Simulation summary

At the r2SCAN level, amorphous Sn47In32Al21 oxide (remark: a learned potential made the glass) shows a static dielectric constant of 13.336. At the r2SCAN level, amorphous Si$_{0.58}$Mg$_{0.29}$Y$_{0.13}$O$_{1.65}$ (remark: a learned potential made the glass) shows a static dielectric constant of 7.23. According to r2SCAN, amorphous Sn$_{0.5}$Zn$_{0.34}$Al$_{0.16}$O$_{1.58}$ (remark: a learned potential made the glass) has a static dielectric constant of 14.018. At the r2SCAN level, amorphous Al$_{0.66}$B$_{0.23}$Si$_{0.11}$O$_{1.55}$ (remark: a learned potential made the glass) shows a static dielectric constant of 6.783. According to r2SCAN, amorphous Si69Ba31 oxynitride with 19% N (remark: a learned potential made the glass) has a static dielectric constant of 8.70. According to r2SCAN, amorphous Ti$_{0.71}$La$_{0.17}$Hf$_{0.12}$O$_{1.92}$ (remark: a learned potential made the glass) has a static dielectric constant of 30.094. According to r2SCAN, amorphous Se$_{0.61}$As$_{0.23}$Te$_{0.16}$ (remark: a learned potential made the glass) has a static dielectric constant of 13.751. At the r2SCAN level, amorphous Zn$_{0.63}$Sn$_{0.29}$Al$_{0.08}$O$_{1.33}$ (remark: a learned potential made the glass) shows a static dielectric constant of 13.530. According to r2SCAN, amorphous Ga66Mg19Zn10In5 oxide (remark: a learned potential made the glass) has a static dielectric constant of 11.884. At the r2SCAN+rVV10 level, amorphous Se$_{0.68}$Te$_{0.27}$As$_{0.05}$ (remark: a learned potential made the glass) shows a static dielectric constant of 23.2. At the r2SCAN level, amorphous Si$_{0.49}$Al$_{0.34}$Mg$_{0.17}$O$_{1.66}$ (remark: a learned potential made the glass) shows a static dielectric constant of 5.85. According to r2SCAN+rVV10, amorphous Se$_{0.5}$Te$_{0.26}$Ge$_{0.24}$ (remark: a learned potential made the glass) has a static dielectric constant of 11.9. At the r2SCAN level, amorphous Si$_{0.68}$Mg$_{0.32}$O$_{1.68}$ (remark: a learned potential made the glass) shows a static dielectric constant of 5.848. According to r2SCAN, amorphous Ta$_{0.59}$Hf$_{0.29}$Al$_{0.12}$O$_{2.23}$ (remark: a learned potential made the glass) has a static dielectric constant of 15.567.